DFT results

r2SCAN with spin–orbit coupling predicts that monoclinic Be2Sn2AsP3 (space group C2) (remark: The undoped crystal's own electrons and holes change the coefficient by 10 μV/K or more up to 10¹⁸ per cm³ at 900 K, and the second set's often at heavier doping and lower temperature too. Those values hang on the gap, and on giving electrons and holes the same relaxation time. r2SCAN usually makes a gap too narrow. HSE06 gives these bands a gap of 1.44 eV) has an intrinsic Seebeck coefficient at 600 K with DOS scattering of 262 uV/K and an intrinsic Seebeck coefficient at 900 K with DOS scattering of 117 uV/K.
DFT-r2SCAN gives Ti2TlC (space group P63/mmc) an unscreened plasma frequency of 3.56 eV, a Fermi velocity vF (rms) of 5.17 ×10⁵ m/s, a bulk resistivity × electron mean free path of 20.9 ×10⁻¹⁶ Ω m², a ħω_p,min of 1.69 eV, a maximum Drude plasma frequency of 4.19 eV and an electrical resistivity times electron mean free path (ρ·λ) for transport along the best axis of 15.2 ×10⁻¹⁶ Ω m².
DFT-r2SCAN predicts that orthorhombic ordered Sr2.5Ca0.5Ag (space group Immm) has a visible light transmittance of a 10 nm film of 56 %, a spectral extent of optical hyperbolicity of 0.00 eV and a mean ε2 over 800–2500 nm (interband only, no Drude term) of 30.
DFT-r2SCAN predicts that orthorhombic TiCoRhCu (space group Pmmm) has a partial DOS of Ti 3d states at EF per eV and Ti atom of 0.22, a partial DOS of Co 3d states at EF per eV and Co atom of 0.70, a partial DOS of Rh 4d states at EF per eV and Rh atom of 0.28 and a partial DOS of Cu 3d states at EF per eV and Cu atom of 0.080.